When Sc-site Zr (Zr_Sc) in BaAgScSe3 in P2_1/m is calculated with r²SCAN+rVV10 with HSE06 band edges, the zero phonon line (hole capture at charge 0) is 1.21 eV, the relaxation energy (hole capture at charge 0) is 0.25 eV, the mean phonon energy (hole capture at charge 0) is 22 meV, the lower bound on the Huang Rhys factor (hole capture at charge 0) is 11.2, the classical barrier to nonradiative capture (hole capture at charge 0) is 0.92 eV and the emission peak if radiative (hole capture at charge 0) is 0.96 eV. When V6GaAl2 in P-1 is calculated with r2SCAN meta-GGA, the magnetic moment is 0.00 μB/atom.